Computed values

Ag1 O2 Sc1 [P3m1, no. 156] by MACE-MPA-0 (machine-learned potential) => unit cell volume 63.94 Å³, number of atoms in the cell 4
Y3Al [Pm-3m] by DFT (LDA) => unit cell volume (Z = 1) 100.8 Å³, volume per atom 25.19 Å³
Ga2 La1 O6 Y1 [Pmn21, no. 31] by r²SCAN+rVV10 => unit cell volume 227.2 Å³, number of atoms in the cell 20, volume per atom 11.36 Å³
rock salt ZnS by DFT-PBE => unit cell volume 134.8 Å³, number of formula units Z 4, volume per atom 16.85 Å³
perovskite-type YRh3B by SevenNet-l3i5 (machine-learned potential) => unit cell volume (Z = 1) 74.89 Å³
InAl6P4Sb3 [Cm] by hybrid DFT (HSE06) => unit cell volume 687.1 Å³, number of formula units Z 2
K1 La3 P2 Te2 [R-3m, no. 166] by r²SCAN+rVV10 => unit cell volume (hexagonal axes) 777.8 Å³, number of atoms in the cell 24
Pb1 Se1 Sn4 Te4 [I4/mmm, no. 139] by DFT-PBEsol => unit cell volume (20 atoms) 610.6 Å³
CsIO3 [R3m] by DFT (r2SCAN) => unit cell volume (hexagonal axes, Z = 3) 308.9 Å³, volume per atom 20.59 Å³
As2 Ge2 S1 Te4 [Cm, no. 8] by DFT-PBE => unit cell volume 521.3 Å³, number of atoms in the cell 18, volume per atom 28.96 Å³
Al1 Ba1 Cu2 [R-3m, no. 166] by DFT (r2SCAN) => unit cell volume (hexagonal axes, 12 atoms) 275.4 Å³
Pb1 Te4 Y2 [P2/m, no. 10] by r²SCAN+rVV10 => unit cell volume 248.2 Å³, number of atoms in the cell 7
Cu6 Fe1 O8 [Fm-3m, no. 225] by DFT (r2SCAN) => unit cell volume 736.2 Å³, number of atoms in the cell 60, volume per atom 12.27 Å³
Au1 Ga1 Ni1 Pd1 [Pmmm, no. 47] by DFT (r2SCAN) => unit cell volume (Z = 1) 56.71 Å³
rock salt AgI by DFT-PBE => unit cell volume 234.4 Å³, number of formula units Z 4
Ag1 Al1 Au5 [P4/mmm, no. 123] by DFT (r2SCAN) => unit cell volume (7 atoms) 125.0 Å³
N3 Ti4 [I4/mmm, no. 139] by DFT (LDA) => unit cell volume (14 atoms) 145.3 Å³
Pb2 Sn1 Te4 Zn1 [P2/m, no. 10] by DFT (r2SCAN) => unit cell volume (Z = 1) 249.6 Å³
hexagonal CdTe by Stillinger-Weber (force field) => unit cell volume (Z = 2) 135.9 Å³
Mo3 W1 [R-3m, no. 166] by EAM (force field) => unit cell volume (hexagonal axes) 189.0 Å³, number of formula units Z 3, volume per atom 15.75 Å³
Ag1 Cu1 Mg1 Sc1 [F-43m, no. 216] by BEEF-vdW => unit cell volume (16 atoms) 292.5 Å³, volume per atom 18.28 Å³
Cs3 Np1 Se6 Tl2 [C2/m, no. 12] by r²SCAN+rVV10 => unit cell volume 789.4 Å³, number of atoms in the cell 24
Ag1 Hf2 Sb1 Ti4 [Pm, no. 6] by hybrid DFT (HSE06) => unit cell volume 148.1 Å³, number of formula units Z 1
ordered Hg0.5Cd0.5P2 [Pc, no. 7] by r²SCAN+rVV10 => unit cell volume (24 atoms) 552.2 Å³, volume per atom 23.01 Å³